SrNiSi (Pnma) | DFT-r2SCAN | interband part of Im ε(ω) at a photon energy of 3 eV 7.1 | interband part of Im ε(ω) at a photon energy of 5 eV 5.2
Pr2Zn3Ge6 (Cmcm) | DFT-r2SCAN | interband part of Im ε(ω) at a photon energy of 0.5 eV 40 | interband part of Im ε(ω) at a photon energy of 0.75 eV 23 | interband part of Im ε(ω) at a photon energy of 1 eV 24 | interband part of Im ε(ω) at a photon energy of 1.25 eV 26 | interband part of Im ε(ω) at a photon energy of 1.5 eV 29 | interband part of Im ε(ω) at a photon energy of 2 eV 25
Mg5AuIn2 (Pbam) | DFT-r2SCAN | interband part of Im ε(ω) at a photon energy of 3 eV 6.3 | interband part of Im ε(ω) at a photon energy of 5 eV 1.7
BaCaPd10 (Pmmm) | DFT-r2SCAN | interband part of Im ε(ω) at a photon energy of 0.5 eV 46 | interband part of Im ε(ω) at a photon energy of 0.75 eV 40 | interband part of Im ε(ω) at a photon energy of 1 eV 37 | interband part of Im ε(ω) at a photon energy of 1.25 eV 39 | interband part of Im ε(ω) at a photon energy of 1.5 eV 28 | interband part of Im ε(ω) at a photon energy of 2 eV 17
AuSn3 (I-42m) | DFT-r2SCAN | interband part of Im ε(ω) at a photon energy of 3 eV 11 | interband part of Im ε(ω) at a photon energy of 5 eV 3.6
AgGaMg4 (C2/m, monoclinic) | DFT-r2SCAN | interband part of Im ε(ω) at a photon energy of 0.5 eV 94 | interband part of Im ε(ω) at a photon energy of 0.75 eV 55 | interband part of Im ε(ω) at a photon energy of 1 eV 45 | interband part of Im ε(ω) at a photon energy of 1.25 eV 41 | interband part of Im ε(ω) at a photon energy of 1.5 eV 35 | interband part of Im ε(ω) at a photon energy of 2 eV 16
Ni7P2Sb (I4/mmm, tetragonal) | DFT-r2SCAN | interband part of Im ε(ω) at a photon energy of 0.5 eV 59 | interband part of Im ε(ω) at a photon energy of 0.75 eV 56 | interband part of Im ε(ω) at a photon energy of 1 eV 23 | interband part of Im ε(ω) at a photon energy of 1.25 eV 24 | interband part of Im ε(ω) at a photon energy of 1.5 eV 21 | interband part of Im ε(ω) at a photon energy of 2 eV 16
Ga2Pt4ScY (P-6m2, hexagonal) | DFT-r2SCAN | interband part of Im ε(ω) at a photon energy of 3 eV 12 | interband part of Im ε(ω) at a photon energy of 5 eV 9.3
Al9MgPt2 (I41/amd, tetragonal) | DFT-r2SCAN | interband part of Im ε(ω) at a photon energy of 0.5 eV 123 | interband part of Im ε(ω) at a photon energy of 0.75 eV 94 | interband part of Im ε(ω) at a photon energy of 1 eV 58 | interband part of Im ε(ω) at a photon energy of 1.25 eV 52 | interband part of Im ε(ω) at a photon energy of 1.5 eV 44 | interband part of Im ε(ω) at a photon energy of 2 eV 31
Co2GaZn (P4/mmm, tetragonal) | DFT-r2SCAN | interband part of Im ε(ω) at a photon energy of 0.5 eV 26 | interband part of Im ε(ω) at a photon energy of 0.75 eV 30 | interband part of Im ε(ω) at a photon energy of 1 eV 30 | interband part of Im ε(ω) at a photon energy of 1.25 eV 26 | interband part of Im ε(ω) at a photon energy of 1.5 eV 26 | interband part of Im ε(ω) at a photon energy of 2 eV 20
HfN2Sc (P4/mmm, tetragonal) | DFT-r2SCAN | interband part of Im ε(ω) at a photon energy of 3 eV 1.2 | interband part of Im ε(ω) at a photon energy of 5 eV 5.5
Y4MgGa3 (P4/mmm) | DFT-r2SCAN | interband part of Im ε(ω) at a photon energy of 3 eV 15 | interband part of Im ε(ω) at a photon energy of 5 eV 5.0
Ga2HfNi (Cmcm, orthorhombic) | DFT-r2SCAN | interband part of Im ε(ω) at a photon energy of 3 eV 15 | interband part of Im ε(ω) at a photon energy of 5 eV 13
CoZn (P4/nmm, tetragonal) | DFT-r2SCAN | interband part of Im ε(ω) at a photon energy of 0.5 eV 30 | interband part of Im ε(ω) at a photon energy of 0.75 eV 30 | interband part of Im ε(ω) at a photon energy of 1 eV 30 | interband part of Im ε(ω) at a photon energy of 1.25 eV 22 | interband part of Im ε(ω) at a photon energy of 1.5 eV 21 | interband part of Im ε(ω) at a photon energy of 2 eV 18
AgAl2Ni (P4/mmm, tetragonal) | DFT-r2SCAN | interband part of Im ε(ω) at a photon energy of 3 eV 12 | interband part of Im ε(ω) at a photon energy of 5 eV 7.7
Zr6IrC4 (Cmcm) | DFT-r2SCAN | interband part of Im ε(ω) at a photon energy of 0.5 eV 74 | interband part of Im ε(ω) at a photon energy of 0.75 eV 50 | interband part of Im ε(ω) at a photon energy of 1 eV 39 | interband part of Im ε(ω) at a photon energy of 1.25 eV 26 | interband part of Im ε(ω) at a photon energy of 1.5 eV 23 | interband part of Im ε(ω) at a photon energy of 2 eV 13
Al4CaNi2Sc (Amm2, orthorhombic) | DFT-r2SCAN | interband part of Im ε(ω) at a photon energy of 0.5 eV 71 | interband part of Im ε(ω) at a photon energy of 0.75 eV 35 | interband part of Im ε(ω) at a photon energy of 1 eV 25 | interband part of Im ε(ω) at a photon energy of 1.25 eV 22 | interband part of Im ε(ω) at a photon energy of 1.5 eV 19 | interband part of Im ε(ω) at a photon energy of 2 eV 19
Pd3V (P63/mmc, hexagonal) | DFT-r2SCAN | interband part of Im ε(ω) at a photon energy of 0.5 eV 74 | interband part of Im ε(ω) at a photon energy of 0.75 eV 63 | interband part of Im ε(ω) at a photon energy of 1 eV 67 | interband part of Im ε(ω) at a photon energy of 1.25 eV 34 | interband part of Im ε(ω) at a photon energy of 1.5 eV 27 | interband part of Im ε(ω) at a photon energy of 2 eV 33
CoNiRhV (Pmmm, orthorhombic) | DFT-r2SCAN | interband part of Im ε(ω) at a photon energy of 3 eV 24 | interband part of Im ε(ω) at a photon energy of 5 eV 6.9
L12 AlTi3 | DFT-r2SCAN | interband part of Im ε(ω) at a photon energy of 0.5 eV 81 | interband part of Im ε(ω) at a photon energy of 0.75 eV 65 | interband part of Im ε(ω) at a photon energy of 1 eV 48 | interband part of Im ε(ω) at a photon energy of 1.25 eV 33 | interband part of Im ε(ω) at a photon energy of 1.5 eV 27 | interband part of Im ε(ω) at a photon energy of 2 eV 24
Al3Ca2Ni (R-3m, rhombohedral) | DFT-r2SCAN | interband part of Im ε(ω) at a photon energy of 0.5 eV 56 | interband part of Im ε(ω) at a photon energy of 0.75 eV 33 | interband part of Im ε(ω) at a photon energy of 1 eV 38 | interband part of Im ε(ω) at a photon energy of 1.25 eV 25 | interband part of Im ε(ω) at a photon energy of 1.5 eV 22 | interband part of Im ε(ω) at a photon energy of 2 eV 17
AuLaMg2Sn (I4mm, tetragonal) | DFT-r2SCAN | interband part of Im ε(ω) at a photon energy of 3 eV 11 | interband part of Im ε(ω) at a photon energy of 5 eV 7.6
Ni3AlGe (P-1) | DFT-r2SCAN | interband part of Im ε(ω) at a photon energy of 3 eV 10 | interband part of Im ε(ω) at a photon energy of 5 eV 12
Y6Ag5Bi (Immm) | DFT-r2SCAN | interband part of Im ε(ω) at a photon energy of 3 eV 9.6 | interband part of Im ε(ω) at a photon energy of 5 eV 5.1